Compound & Symmetry & Theory & Remark & Formation enthalpy [eV per atom] & experiment \\
\hline
Cs2AgU3S8 & Cm & r²SCAN+rVV10 & - & -1.52 & - \\
In2HfO5 & Cmcm, no. 63 & DFT (LDA) & doubtful: it includes the strain energy of another functional's geometry & -2.62 & - \\
ordered Hf2.5Zr0.5O & C2, no. 5 & DFT-PBEsol & - & -1.47 & - \\
NbPd2Pt & P4/mmm, no. 123 & MS-B86bl & - & -0.45 & - \\
Fe2Zn3 & I4/mmm, no. 139 & DFT (r2SCAN) & - & 0.02 & - \\
Ba12V4O19 & C2/m, no. 12 & DFT (r2SCAN) & - & -2.87 & - \\
Fe2SiO4 (iron orthosilicate) & Pnma, no. 62 & DFT-PBE & - & -1.64 & formation enthalpy -2.1904 eV/atom (298.15 K) \\
wurtzite-stannite Li2CdGeS4 & - & r²SCANh & - & -1.03 & - \\
LaMg4Ir & P-62m, no. 189 & DFT (r2SCAN) & - & -0.29 & - \\
CuAgZnGa & P4mm, no. 99 & DFT (r2SCAN) & - & -0.01 & - \\
ordered Hg0.25Zn0.75S & Amm2, no. 38 & PBEsol+D3 & doubtful: it includes the strain energy of another functional's geometry & -0.70 & - \\
BaRh2As2 & C2/c, no. 15 & DFT (r2SCAN) & - & -0.90 & - \\